Simulation summary

PBE+D3 predicts that monoclinic In₃Sb₃SeTe₄S₄ in Cm has a unit cell volume (Z = 2) of 837.9 Å³ and a volume per atom of 27.93 Å³.

DFT (PBEsol) predicts that orthorhombic Sr₂Cu₃O₅ in Cmmm has a cell volume of 258.8 Å³ and a number of atoms in the cell of 20.